We ran r2SCAN+U on Rb7Fe2O8 (P21/c) and found that its average net Bader charge per Rb atom is 0.84 e, its average net Bader charge per Fe atom is 1.77 e and its average net Bader charge per O atom is -1.18 e.
We ran HSE06+SOC on holes in the valence band of monoclinic magnesium metaniobate (No. 12) and found that its thermoelectric power (TEP) at 300 K with doping of 1e+18 per cubic centimetre is 742 μV/K, its thermoelectric power (TEP) at 300 K with doping of 1e+19 per cubic centimetre is 544 μV/K, its thermoelectric power (TEP) at 300 K with doping of 1e+20 per cubic centimetre is 347 μV/K and its thermoelectric power (TEP) at 300 K with doping of 1e+21 per cubic centimetre is 163 μV/K.